First-principles data

compound & symmetry & system & functional & remark & result \\
\hline
ordered Sn$_{2.5}$Si$_{0.5}$C$_{2}$ & R3m & - & r²SCAN+rVV10 & - & average volume per atom 17.1 Å3/atom \\
yttrium scandate & P6$_{3}$cm & - & r²SCAN & signs depend on the cell's orientation & SHG coefficient d$_{33}$ 0.85 pm/V; SHG coefficient d$_{31}$ -0.38 pm/V \\
Pnnm FeSe2(101) on I-4 ZnGa2Te4(100) & - & - & r²SCAN+rVV10 & - & work of separation 0.418 J/m2; shortest distance across the interface 2.58 Å; dipole-induced potential shift at the interface 0.374 eV \\
ordered Cs$_{0.5}$Rb$_{0.5}$Na$_{2}$As & Pmm2 & - & GGA-PBEsol & - & average volume per atom 32.3 Å3/atom \\
AlBCu$_{2}$Se$_{4}$ & I$\bar{4}$ & - & r²SCAN & - & Cu RMS displacement per axis at 0 K 0.051 Å; Al RMS displacement per axis at 0 K 0.051 Å; B RMS displacement per axis at 0 K 0.060 Å; Se RMS displacement per axis at 0 K 0.040 Å \\
FSe$_{2}$ & C2/m & - & rVV10 & - & lowest optical-branch frequency at the BZ center (negative for an imaginary mode) 29.31 cm⁻¹ \\
ordered CuGaTe$_{0.5}$S$_{1.5}$ & C2 & - & HSE06 + SOC & - & ratio of electrical conductivity to relaxation time at 900 K without doping 0.00010 ×10¹⁸ per Ω m s \\
As$_{2}$BIn$_{2}$P & Pm & - & GGA-PBEsol & - & formation enthalpy 0.08 eV/atom \\
MgO$_{9}$Zr$_{4}$ & C2/m & - & r²SCAN & - & Fröhlich α (electrons) 4.15; electron polaron binding energy 348 meV; Fröhlich electron-phonon coupling parameter for holes 6.56; effective LO phonon energy ħω_LO 79 meV \\
AlInMnSe$_{4}$ & I$\bar{4}$ & - & r²SCAN+rVV10 & - & Curie-Weiss temperature θ$_{CW}$ -36 K \\
Li4NiGeO6 & C2 & - & r²SCAN+U & - & Ni 3d PDOS per atom integrated over occupied states 8.0; Ni 3d-band center vs. VBM (occupied states) -3.44 eV; Ge 4s PDOS per atom integrated over occupied states 0.6; Ge 4s-band center vs. VBM (occupied states) -6.96 eV; Ge 4p PDOS per atom integrated over occupied states 0.9; Ge 4p-band center vs. VBM (occupied states) -4.28 eV \\
S$_{8}$SbZr$_{3}$ & R$\bar{3}$m & - & r²SCAN+rVV10 & - & Fermi-level DOS projected onto Zr 4d orbitals (per eV per Zr atom) 0.18; Fermi-level DOS projected onto Sb 5s orbitals (per eV per Sb atom) 0.37; Fermi-level DOS projected onto Sb 5p orbitals (per eV per Sb atom) 0.027; Fermi-level DOS projected onto S 3p orbitals (per eV per S atom) 0.10 \\
SrMnPdAs2 & I-4m2 & - & r²SCAN & - & Mn 3d PDOS per atom integrated over occupied states 5.6; occupied Mn 3d band centre relative to E$_{F}$ -3.24 eV; Pd 4d PDOS per atom integrated over occupied states 9.3; occupied Pd 4d band centre relative to E$_{F}$ -3.33 eV; As 4s PDOS per atom integrated over occupied states 1.7; occupied As 4s band centre relative to E$_{F}$ -11.35 eV \\
O$_{12}$Rb$_{2}$TiW$_{3}$ & C2 & - & r²SCAN & - & energy above the convex hull 0.0 meV per atom; cohesive energy per atom 6.12 eV/atom; mass per unit volume 5.89 g/cm3; heat of formation with spin-orbit effects included -2.543 eV/atom \\
Ba$_{3}$Br$_{2}$Se$_{2}$ & C2/m & - & r²SCAN+rVV10 & - & m$_{h}$* along b 1.6 m0; effective hole mass parallel to a 1.6 m0; effective hole mass along the ab-plane normal 44 m0 \\
GeI$_{2}$La$_{2}$ & R$\bar{3}$m & Te-for-I substitution (Te$_{I}$) & HSE & - & acceptor ionization energy (0/1−) 0.05 eV; E$_{c}$ − ε(0/1−) 0.65 eV \\
F$_{7}$RhZn & Imma & - & r²SCAN & - & specific heat c$_{v}$ at 298 K 0.608 J g⁻¹ K⁻¹ \\
MnP2O7 & P21 & - & r²SCAN+U & - & specific heat c$_{v}$ at 298 K 0.668 J g⁻¹ K⁻¹ \\
Sc2ZnN & Cmcm & - & r²SCAN & - & electron-phonon resistivity at 300 K along the direction of highest conductivity 18.24 uOhm cm \\
Hf$_{6}$MnSn$_{2}$ & P$\bar{6}$2m & - & r²SCAN & - & main component V$_{zz}$ of the EFG tensor at Mn 3.53 ×10²¹ V/m²; quadrupole asymmetry parameter for manganese 0.00; Mn NQCC (absolute value) 28.1 MHz; Mn NQR frequency ν$_{NQR}$ (highest line) 8.44 MHz; main component V$_{zz}$ of the EFG tensor at Sn 7.87 ×10²¹ V/m²; quadrupole asymmetry parameter for tin 0.00 \\
Fd-3m Si(111) on R3m MoS2(0001), fit 2 & - & - & r²SCAN+rVV10 & - & work of separation 0.381 J/m2; shortest distance across the interface 2.46 Å; dipole-induced potential shift at the interface -0.590 eV \\
Hf$_{2}$MoZn & P4/mmm & - & r²SCAN & - & plasma frequency ω$_{p}$ 4.82 eV; √⟨v_F²⟩ 4.47 ×10⁵ m/s; ρ·λ 10.0 ×10⁻¹⁶ Ω m²; lowest plasma frequency ω$_{p}$ 4.06 eV; maximum plasma frequency 5.15 eV; resistivity × MFP along the best axis 8.77 ×10⁻¹⁶ Ω m² \\
Cu2HgSiTe2Se2 & C2 & - & HSE & - & calculated band gap E$_{g}$ 0.84 eV \\
film of HfC(100) on Au(111), lattice match 3 & - & - & r²SCAN+rVV10 & - & work of separation 1.93 J/m2; shortest distance across the interface 2.25 Å; work function of the film minus that of the substrate -1.02 eV \\